Calculations on the Tc-Pd-Pt compound Tc₂PdPt₈ (C2/m, No. 12) with r²SCAN, harmonic yield a highest lattice vibrational frequency from the r2SCAN meta-GGA of 225 cm^-1, an ω_min at cell-doubling q-points (r2SCAN, negative if imaginary) of 44 cm^-1, an upper edge divided by lower edge of the lowest-frequency gap in the r2SCAN phonon spectrum (set to 1 without a gap) of 1, an RMS displacement of Pt along one axis at 0 K (r2SCAN) of 0.02786 Å, a mean force constant of Pt (r2SCAN) of 201 N/m and an RMS displacement of Pt along one axis at 298 K (r2SCAN) of 0.06 Å.
Calculations on the Hf-Pt-Au compound HfPtAu (P4/nmm, No. 129) with r²SCAN, harmonic yield a highest lattice vibrational frequency from the r2SCAN meta-GGA of 177 cm^-1, an ω_min at cell-doubling q-points (r2SCAN, negative if imaginary) of 37 cm^-1, an upper edge divided by lower edge of the lowest-frequency gap in the r2SCAN phonon spectrum (set to 1 without a gap) of 1, an RMS displacement of Pt along one axis at 0 K (r2SCAN) of 0.03187 Å, a mean force constant of Pt (r2SCAN) of 122 N/m and an RMS displacement of Pt along one axis at 298 K (r2SCAN) of 0.078 Å.
With r²SCAN, harmonic, we obtain for TiSn₉O₂₀ (titanium tin oxide) (C2/m, No. 12) a highest lattice vibrational frequency from the r2SCAN meta-GGA of 774 cm^-1, an ω_min at cell-doubling q-points (r2SCAN, negative if imaginary) of 60 cm^-1, an upper edge divided by lower edge of the lowest-frequency gap in the r2SCAN phonon spectrum (set to 1 without a gap) of 1.06 and a volumetric lattice heat capacity CV/V at 298 K from r2SCAN harmonic phonons of 2.567 MJ/(m³·K).